First-principles data

When AuCu3-type PuPt₃ is calculated with r2SCAN, the magnetization M is 1.09 μB per atom. When CaCo2F6 (space group P-31m) is calculated with r2SCAN+U, the magnetization M is 0.67 μB per atom. When orthorhombic rubidium potassium silver bromide RbK₂AgBr₅ (space group Cmc2₁) is calculated with r2SCAN+rVV10, the magnetization M is 0.00 μB per atom. We ran r2SCAN+U on NaNp2F8 (space group C2/m) and found that its magnetization M is 0.64 μB per atom.